formula & symmetry & method & unit-cell volume [Å³] & number of atoms in the cell \\
\hline
Hf3TiSe8 & P2/m, no. 10 & optB88-vdW & 300.2 & 12 \\